First-principles data

r2SCAN+rVV10 run on bixbyite-type Pr2O3(110)/tetragonal AlInP2(112) [zincblende (110)] stack finished: work of separation W_sep = 1.75 J/m^2, minimum atom–atom distance between film and substrate = 1.77 Å, dipole potential step across the interface = -2.75 eV